DFT results

compound; symmetry; theory; result
tetragonal Ta₂SrO₆; No. 123; r²SCAN+rVV10; volume of the conventional unit cell (9 atoms) 122.5 Å³
TlBr5; Cm; r²SCAN+rVV10; "volume of the conventional unit cell 416.8 Å³; number of formula units Z 2"
orthorhombic AlCuPN₃; No. 20; HSEsol; volume of the conventional unit cell (24 atoms) 231.1 Å³
rhombohedral CsGeI₃; No. 160; PBEsol; "volume of the conventional unit cell (hexagonal axes) 599.1 Å³; number of atoms in the cell 15"